r2SCAN meta-GGA predicts that ramsdellite-type TiO2 has a magnetic moment of 0.00 μB/formula unit.

DFT (PBEsol) predicts that Cr3Si-type V3Ge has a total magnetic moment of 0.00 μB per formula unit.

r²SCAN+U predicts that CeBr3 (P63/m) has a total spin moment per formula unit of 1.0 μB.

r2SCAN meta-GGA predicts that the W-Co-Ni compound WCoNi6 (Fmmm) has a total magnetization per formula unit of 0.00 μB.